Computed values

We ran anisotropic Eliashberg theory in r2SCAN on Sm3Ga2Sn3 (Cmcm, No. 63) and found that its Tc (anisotropic Eliashberg, r2SCAN) is 0.0 K.
When ScNbGaC (P-6m2, No. 187) is calculated with anisotropic Eliashberg theory in r2SCAN, the Tc (anisotropic Eliashberg, r2SCAN) is 1.9 K.